Calculated properties

| formula | space group | theory | result |
|---|---|---|---|
| C3S8 | P-1 | DFT-LDA | unit cell volume (Z = 2) 402.6 Å³ |
| TaNb2C2 | R-3m | DFT (PBEsol) | unit cell volume (hexagonal axes, Z = 3) 189.7 Å³ |
| Co3Ag4Cu | P2/m | DFT (r2SCAN) | unit cell volume 115.9 Å³; number of formula units Z 1; volume per atom 14.49 Å³ |
| 1T-HfSe2 | P-3m1 | SevenNet-0+D3(BJ) (machine-learned potential) | unit cell volume (3 atoms) 72.30 Å³; volume per atom 24.10 Å³ |
| HfVS4 | P2/m | r2SCAN+rVV10 | unit cell volume 119.8 Å³; number of atoms in the cell 6; volume per atom 19.96 Å³ |
| PdNiSn2 | Pmn21 | DFT (PBEsol) | unit cell volume (Z = 2) 141.6 Å³; volume per atom 17.70 Å³ |
| GeTiO4 | F-43m | rigid-ion Morse (force field) | unit cell volume (24 atoms) 528.4 Å³ |
| Mg11Mo12O48 | P-1 | r2SCAN+U | unit cell volume 945.0 Å³; number of atoms in the cell 71 |
| LaTeCl | P63mc | PET-OMAD-S+D3(BJ) (machine-learned potential) | unit cell volume 187.4 Å³; number of atoms in the cell 6; volume per atom 31.24 Å³ |
| In3Sn2 | C2/m | DFT (PBE) | unit cell volume 277.5 Å³; number of atoms in the cell 10 |
| MgAg2 | Fd-3m | DFT (r2SCAN) | unit cell volume 462.8 Å³; number of formula units Z 8 |
| BaNi(SeO4)2 | R-3 | r2SCAN+U | unit cell volume (hexagonal axes, Z = 3) 490.0 Å³ |
| Ti3VPd12 | P4/mmm | DFT (r2SCAN) | unit cell volume (Z = 1) 236.0 Å³; volume per atom 14.75 Å³ |
| CsLiS | P63/mmc | DFT (PBEsol) | unit cell volume (6 atoms) 161.6 Å³ |
| InGa3P2As2 | Fmm2 | DFT (r2SCAN) | unit cell volume 728.3 Å³; number of formula units Z 4 |
| Li3GeS3 | R-3 | r2SCAN+rVV10 | unit cell volume (hexagonal axes, Z = 6) 762.7 Å³ |
| Ti2Al3 | Fmmm | DFT (r2SCAN) | unit cell volume 320.8 Å³; number of atoms in the cell 20 |
| ordered Hg0.25Zn0.75S | Pm | DFT (PBEsol) | unit cell volume 164.8 Å³; number of atoms in the cell 8 |
| Ti6NbAl5 | Cmmm | DFT (PBEsol) | unit cell volume 383.8 Å³; number of atoms in the cell 24 |
| In3ClF2 | P213 | DFT (r2SCAN) | unit cell volume 585.8 Å³; number of formula units Z 4 |
| ZrSbH | P-6m2 | DFT (r2SCAN) | unit cell volume 49.17 Å³; number of atoms in the cell 3 |
| Bi2TiAlO6 | P4/mmm | DFT (r2SCAN) | unit cell volume 114.7 Å³; number of atoms in the cell 10 |
| Y3PdIn2 | P-3m1 | hybrid DFT (HSE06) | unit cell volume 150.4 Å³; number of formula units Z 1 |
| crednerite CuMnO2 | - | DFT (r2SCAN) | unit cell volume (Z = 2) 91.60 Å³; volume per atom 11.45 Å³ |
| BeB12N2 | R-3m | DFT (r2SCAN) | unit cell volume (hexagonal axes, 45 atoms) 323.6 Å³; volume per atom 7.190 Å³ |
| NaAg2UCl8 | P-1 | r2SCAN+U | unit cell volume 340.8 Å³; number of formula units Z 1 |
| Cr3Ga | Fm-3m | DFT (r2SCAN) | unit cell volume (16 atoms) 217.0 Å³ |
| PtNiSi | F-43m | DFT (PBE) | unit cell volume (12 atoms) 176.9 Å³ |
| Ba2SeH2 | I4/mmm | DFT (PBEsol) | unit cell volume (10 atoms) 231.6 Å³; volume per atom 23.16 Å³ |
| ScRh2PdB | P4/mmm | DFT (r2SCAN) | unit cell volume (5 atoms) 69.75 Å³ |
| PdNi2Al | P4/mmm | DFT (r2SCAN) | unit cell volume 48.82 Å³; number of atoms in the cell 4 |
| LaLuO3 | R-3 | DFT (PBEsol) | unit cell volume (hexagonal axes) 455.7 Å³; number of atoms in the cell 30 |